Within HSE06, B2 Fe1 O6 Y1 in R-3, #148 (remark: not the ground state) is found to have a lowest optical phonon at the zone centre (negative if imaginary) of 146.4 cm⁻¹.